Calculated properties

r2SCAN gives monoclinic SnAlTi4 (C2/m, monoclinic) a D(EF) with spin-orbit interaction of 0.56 per eV per atom.

r2SCAN predicts that orthorhombic TiHf2 (Pnma, orthorhombic) has a D(EF) with spin-orbit interaction of 0.83 per eV per atom and a cohesive energy with SOC of 5.55 eV/atom.